| compound | space group | theory | result |
|---|---|---|---|
| K₈PuO₆ | R-3 | r2SCAN+rVV10 | unit-cell volume (hexagonal axes, Z = 3) 1100 Å³; volume per atom 24.44 Å³ |
| Mo₃Mn₃Ir₃Si₂Ge | Imm2 | MACE-MPA-0 (machine-learned potential) | cell volume V 328.6 Å³; number of formula units Z 2 |
| Ag₂AlGaO₄ | R-3m | DFT-LDA | volume of the unit cell (hexagonal axes) 266.3 Å³; number of formula units Z 3 |
| Cs₂BaP₂O₆ | R-3m | r2SCAN meta-GGA | unit-cell volume (hexagonal axes) 633.3 Å³; number of formula units Z 3 |
| CsCu₂Br₃ | Cmcm | SevenNet-0 (machine-learned potential) | volume of the unit cell (Z = 4) 743.6 Å³ |
| Rh2CuTe | Fm-3m | r2SCAN+rVV10 | volume of the unit cell 238.1 Å³; number of formula units Z 4; volume per atom 14.88 Å³ |
| Pd2AgAu | P2/m | HISS | volume of the unit cell 64.75 Å³; number of formula units Z 1 |
| Cs₂Cd₂W₃O₁₂ | P3 | r2SCAN meta-GGA | unit cell volume 396.3 Å³; number of atoms in the cell 19; volume per atom 20.86 Å³ |
| LiCa | P4/mmm | DFT (PBE) | cell volume V 62.68 Å³; number of atoms in the cell 2 |
| LiPSe₂ | Cc | PBE+D3(BJ) | unit cell volume 314.9 Å³; number of atoms in the cell 16 |
| CaY₈MgSi₆O₂₆ | P3 | r2SCAN meta-GGA | unit-cell volume 504.0 Å³; number of formula units Z 1 |
| Li₂SnO₃ | C2/c | DFT (PBE) | cell volume V 243.0 Å³; number of atoms in the cell 24 |